Simulation summary

Al2CoRu (space group P4/mmm); MACE-MPA-0 (machine-learned potential); volume of the conventional unit cell: 50.64 Å³; number of atoms in the cell: 4; volume per atom: 12.66 Å³
CsRbZrF6 (space group P-3m1); vdW-DF; volume of the conventional unit cell: 362.3 Å³; number of formula units Z: 2; volume per atom: 20.13 Å³
La4SiGeBr4 (space group P2/m); r2SCAN+D3(BJ); volume of the conventional unit cell: 333.7 Å³; number of formula units Z: 1
Fe4CoBi4 (space group I4/m); DFT (PBEsol); volume of the conventional unit cell: 347.9 Å³; number of formula units Z: 2; volume per atom: 19.33 Å³
CoRu2V3 (space group Cmmm); DFT (r2SCAN); volume of the conventional unit cell: 311.8 Å³; number of atoms in the cell: 24
Mo2SSe9Sn3 (space group P3m1); rev-vdW-DF2; volume of the conventional unit cell (Z = 1): 351.2 Å³
C2GeSi (space group P3m1); MS0; volume of the conventional unit cell: 176.9 Å³; number of formula units Z: 4
Gd2GeIr (space group Amm2); DFT (r2SCAN); volume of the conventional unit cell (8 atoms): 181.8 Å³; volume per atom: 22.73 Å³
CaGa2Zn3 (space group C2/m); DFT (r2SCAN); volume of the conventional unit cell (Z = 4): 441.6 Å³
Ag2Sb2O7 (space group C2/m); N12 (remark: doubtful: it relaxed to a cell whose proportions differ from the given one's by over 8%); volume of the conventional unit cell (22 atoms): 336.0 Å³
L11 PdPt (space group R-3m); DFT (r2SCAN); volume of the conventional unit cell (hexagonal axes): 90.48 Å³; number of atoms in the cell: 6
Cd4PbS5 (space group Imm2); DFT (r2SCAN); volume of the conventional unit cell (20 atoms): 543.8 Å³
Al2As6BGa3 (space group P3m1); PET-OMat-S (machine-learned potential); volume of the conventional unit cell (12 atoms): 264.9 Å³
LaPt4In (space group F-43m); DFT (PBE); volume of the conventional unit cell: 465.4 Å³; number of atoms in the cell: 24; volume per atom: 19.39 Å³
Ruddlesden-Popper Sr2TiO4 (space group I4/mmm); SevenNet-0 (machine-learned potential); volume of the conventional unit cell: 195.3 Å³; number of formula units Z: 2
As2Cs2Sn (space group Ibam); r2SCAN+rVV10; volume of the conventional unit cell (Z = 4): 785.2 Å³
InPt2Y (space group P21/m); DFT (r2SCAN); volume of the conventional unit cell (8 atoms): 161.5 Å³; volume per atom: 20.19 Å³
B2CoIr (space group Pmc21); DFT (r2SCAN); volume of the conventional unit cell: 71.36 Å³; number of atoms in the cell: 8
GeO6SrTe (space group P312); DFT (PBEsol); volume of the conventional unit cell: 121.5 Å³; number of atoms in the cell: 9
AuCu3-type Bi3La; DFT (PBE); volume of the conventional unit cell (4 atoms): 126.9 Å³
LaRh3B (space group Pm-3m); DFT (r2SCAN); volume of the conventional unit cell: 77.20 Å³; number of formula units Z: 1
Cs2V5O13 (space group C2); r2SCAN+U; volume of the conventional unit cell (40 atoms): 766.0 Å³
CrPd6In (space group P4/mmm); CHGNet 0.3.0 (machine-learned potential); volume of the conventional unit cell (Z = 1): 125.7 Å³; volume per atom: 15.72 Å³
cubic SbTi3; DFT (r2SCAN); volume of the conventional unit cell: 142.8 Å³; number of atoms in the cell: 8
CdS2Zn (space group Pna21); DFT (r2SCAN); volume of the conventional unit cell: 357.0 Å³; number of formula units Z: 4
orthorhombic F3Y; optB86b-vdW; volume of the conventional unit cell (Z = 4): 192.8 Å³; volume per atom: 12.05 Å³
C2Ca (space group R-3m); DFT (r2SCAN); volume of the conventional unit cell (hexagonal axes): 152.2 Å³; number of formula units Z: 3
CdGa2O4 (space group P-42m); B3LYP; volume of the conventional unit cell: 101.9 Å³; number of formula units Z: 1; volume per atom: 14.55 Å³
EuGaSiZn2 (space group I4mm); HISS; volume of the conventional unit cell (Z = 2): 191.0 Å³
KBa2Ag3Te6 (space group Pmmn); r2SCAN+rVV10; volume of the conventional unit cell (24 atoms): 735.4 Å³
CdS3Zn2 (space group R3m); r2SCAN+D4; volume of the conventional unit cell (hexagonal axes, 18 atoms): 380.9 Å³; volume per atom: 21.16 Å³
Cr4N (space group Fdd2); MACE-MPA-0 (machine-learned potential); volume of the conventional unit cell (40 atoms): 425.5 Å³; volume per atom: 10.64 Å³